DFT results

Compound & Symmetry & System & Method & Result \\
\hline
BaCu₃F₉ & #38 & - & HSE06 & calculated minimum vertical gap between the valence and conduction bands 1.17 eV \\
AlNbO₄ & #65 & - & r2SCAN+D3(BJ)-ATM & calculated energy band gap 1.9 eV \\
CsK₂Ag₃Bi₂ & #166 & - & r2SCAN+rVV10 shifted to the HSE06 gap & real part of the refractive index at 589 nm with the electric field perpendicular to c 3.94; refractive index for 589 nm light polarised parallel to the c-axis 4.91 \\
Mo₃RuIrPt & #38 & 8 GPa & PBEsol & calculated energy band gap 0.0 eV \\